Calculated properties

Pt2LuSi2 (space group I4/mmm)
functional: r2SCAN
conventional cell volume (Z = 2): 167.4 Å³